r2SCAN with HSE06 band edges gives the interface between EuSi2 and 6H-SiC(000-1) (remark: this method failed its lab check) an electron barrier of 1.63 eV and a hole barrier of 1.28 eV.
r2SCAN+rVV10 with HSE06 band edges gives monolayer MoSi2N4 on CoSi2(110) (remark: this method failed a lab check: a barrier's change between two contacts, against spectra) an electron barrier of 1.16 eV and a hole barrier of 1.22 eV.
hybrid DFT (HSE06) gives the interface of IrSi(001) on Si(111) (remark: an idealized interface; the same calculation in r2SCAN failed its lab check) an electron barrier of 0.87 eV and a hole barrier of 0.28 eV.
r2SCAN+rVV10 with HSE06 band edges predicts that a film of Pt(111) on BaO-terminated BaTiO3(001) has an electron barrier of 2.56 eV.
r2SCAN+rVV10 with HSE06 band edges gives TiC(100)/hexagonal MoS2(0001) (remark: this method failed a lab check: a barrier's change between two metals on one substrate) an electron barrier of 0.43 eV and a hole barrier of 1.02 eV.
r2SCAN with hybrid band edges predicts that a-Zr0.7Ta0.3O2.15/SiGe3 (remark: a learned potential made the glass; this method failed its lab check) has an electron barrier of 1.738 eV and a hole barrier of 3.062 eV.
r2SCAN+rVV10 with HSE06 band edges gives Ti3Al(0001)/LaRhO3(110) (remark: this method failed a lab check: a barrier's change between two metals on one substrate) an electron barrier of 0.29 eV and a hole barrier of 1.85 eV.
r2SCAN+rVV10 with HSE06 band edges gives NiB(010)/Cu2CdGeTe4(001) (remark: this method failed a lab check: a barrier's change between two metals on one substrate) an electron barrier of 0.200 eV and a hole barrier of 0.326 eV.